Calculated properties

DFT-HSE06 gives Hg5S2Se2Te (R3m) a cell volume (hexagonal axes) of 874.9 Å³ and a number of atoms in the cell of 30. PBE+D3(BJ) predicts that TaSTe (P-6m2) has a cell volume (6 atoms) of 129.0 Å³. PBE+D3 predicts that AlBP2 (P3m1) has a cell volume of 63.48 Å³, a number of atoms in the cell of 4 and a volume per atom of 15.87 Å³. PET-OMAD-S (machine-learned potential) gives Al6NbTi (Cmmm) a cell volume (48 atoms) of 750.2 Å³. DFT-PBEsol predicts that NiCoWSi6 (P3m1) has a cell volume of 123.2 Å³ and a number of formula units Z of 1. DFT (LDA) predicts that TiCa2GeO6 (Fm-3m) has a cell volume of 427.9 Å³ and a number of atoms in the cell of 40. DFT-r2SCAN predicts that PbF2 (P41212) has a cell volume (12 atoms) of 211.7 Å³. r2SCAN+rVV10 gives BaAl2Te4 (P4/nbm) a cell volume of 490.6 Å³, a number of formula units Z of 2 and a volume per atom of 35.04 Å³. r2SCAN+rVV10 predicts that KBaBr3 (R-3) has a cell volume (hexagonal axes) of 1238 Å³, a number of formula units Z of 6 and a volume per atom of 41.25 Å³. DFT-PBEsol gives MnP-type platinum monogermanide a cell volume of 129.4 Å³ and a number of atoms in the cell of 8. MACE-MPA-0+D3(BJ) (machine-learned potential) predicts that Ti2SrPbO6 (P4/mmm) has a cell volume (10 atoms) of 121.9 Å³. WC gives SnInCu (F-43m) a cell volume of 257.9 Å³ and a number of atoms in the cell of 12. DFT-HSE06 predicts that CuYC (P4_2/mmc) has a cell volume of 95.58 Å³ and a number of atoms in the cell of 6. MS2 predicts that Ti3ZrO8 (P-42m) has a cell volume of 121.5 Å³, a number of atoms in the cell of 12 and a volume per atom of 10.13 Å³. DFT-HSE06 predicts that AgPd2Sc (P4/mmm) has a cell volume of 65.43 Å³ and a number of atoms in the cell of 4. r2SCAN+U predicts that Mn5FeP6O24 (P1) has a cell volume of 431.3 Å³, a number of atoms in the cell of 36 and a volume per atom of 11.98 Å³. DFT-r2SCAN predicts that PbGa3Zn6Sr3Ge2 (Fmm2) has a cell volume of 1264 Å³, a number of formula units Z of 4 and a volume per atom of 21.07 Å³. r2SCAN+D3(BJ) predicts that InPtF6 (C2/m) has a cell volume (Z = 2) of 223.5 Å³. DFT-r2SCAN gives AlBiBa2Te3Se2 (Cmc2_1) a cell volume of 1238 Å³, a number of atoms in the cell of 36 and a volume per atom of 34.38 Å³. MACE-MPA-0 (machine-learned potential) gives Ba5SSe4 (Immm) a cell volume of 728.4 Å³ and a number of formula units Z of 2. DFT-r2SCAN predicts that Rh4Ge2SbP (Pm) has a cell volume of 125.8 Å³, a number of atoms in the cell of 8 and a volume per atom of 15.72 Å³. r2SCAN0 predicts that PbSn2Ca3S6 (C2/m) has a cell volume (Z = 2) of 580.3 Å³. SevenNet-0 (machine-learned potential) predicts that Al3CuNi2Y3 (P-62m) has a cell volume of 165.6 Å³ and a number of atoms in the cell of 9. DFT-PBEsol predicts that PtNi3O6 (R3) (remark: not the ground state) has a cell volume (hexagonal axes) of 286.3 Å³ and a number of formula units Z of 3.